Within PET-OMat-S+D3(BJ) (machine-learned potential), a 2D form of TlCl₂Br (space group Cm) (N = 2 layers) is found to have a cleavage energy of 0.19 J m-2.

Ga₃Zn₂ (space group P-3m1) was studied in r2SCAN meta-GGA, where its heat of formation equals 0.12 eV per atom.

C_P in BaSi₂P₂ (space group P4₂mc) was studied in r²SCAN with HSE06 band edges, where its ε(-1/0) − Ev equals 0.21 eV and its Ec − ε(-1/0) equals 1.12 eV.

Ga₃CoEr₈ (space group P6₃mc) was studied in r2SCAN meta-GGA, where its Er–Co nearest-neighbor distance equals 2.64 Å and its Er–Ga nearest-neighbor distance equals 2.89 Å.

Within MACE-MPA-0 (machine-learned potential), Nb2Cr3Fe (space group R-3m) is found to have a stiffness matrix element C44 of 66.89 GPa, a ν_VRH of 0.334, a longitudinal wave speed cL in a polycrystal of 5.847 km s⁻¹, a polycrystalline transverse sound velocity of 2.919 km s⁻¹ and an elastic-constant Debye temperature TD of 405.8 K.

Within r²SCAN with HSE06 band edges, Y_Al in Al₃YN₄ (space group Cm) (at (0.24, 0, 0.89) on Wyckoff site 2a, growth optimized to form this defect) is found to have a ΔHf (EF = E_VBM + Eg/2) of 0.30 eV.

Within r2SCAN meta-GGA, CuY₂Se (space group Cmcm) is found to have an interband ε2 at 3 eV of 5.3 and an interband ε2 at 5 eV of 6.7.

Cs2HgMnCl6 (space group Fm-3m) was studied in r²SCAN+U+rVV10, where its largest on-site spin moment (sphere-integrated) equals 4.44 μB.

RuMg₂Na₂H₈ (space group Pbam) was studied in r2SCAN meta-GGA, where its largest ωLO among the polar modes equals 1754 cm⁻¹.

Within r2SCAN meta-GGA, Ba2Pd4CuGa3 (space group P-4m2) is found to have a bare Drude plasma energy of 4.28 eV, a lowest of the three principal unscreened plasma energies of 3.04 eV, a lowest plasmon energy of 11.00 eV, a localized surface plasmon resonance quality factor −ε1/ε2 at 633 nm of 0.50, a solar absorptance αs (opaque) of 37 % and a light transmittance τv of a 10 nm layer of 38 %.

GaIr₅Sc₄ (space group P4/mmm) was studied in r2SCAN meta-GGA, where its 11 component of the elastic stiffness tensor in Voigt notation equals 259 GPa, its 12 component of the elastic stiffness tensor in Voigt notation equals 177 GPa, its 13 component of the elastic stiffness tensor in Voigt notation equals 135 GPa, its 33 component of the elastic stiffness tensor in Voigt notation equals 308 GPa, its 44 component of the elastic stiffness tensor in Voigt notation equals 89.9 GPa and its 66 component of the elastic stiffness tensor in Voigt notation equals 100 GPa.

P-type carriers in Zn₂SrAs₂ (space group P-3m1) was studied in r²SCAN + SOC (remark: The undoped crystal's own electrons and holes change the coefficient by 10 μV/K or more up to 10¹⁹ per cm³ at 900 K, and the second set's often at heavier doping and lower temperature too. Those values hang on the gap, and on giving electrons and holes the same relaxation time. r2SCAN usually makes a gap too narrow. HSE06 gives these bands a gap of 1.05 eV), where its maximum power factor divided by relaxation time at 900 K equals 31 ×10¹⁰ W/(m K² s).